First-principles data

DyNi2B2 [C2/c] / r²SCAN / shear modulus 73.4 GPa / Young's modulus 193 GPa / Poisson ratio 0.32 / density 8.39 g/cm³ / hydrostatic bulk modulus 174 GPa / universal anisotropy index 0.87